r2SCAN run on Li3Ta2NbO9 (space group Cmmm, No. 65) finished: ΔHf = -2.7 eV atom⁻¹